NbSb2 (space group C2/m); r2SCAN; daylight transmittance at a film thickness of 200 nm: 0.0 %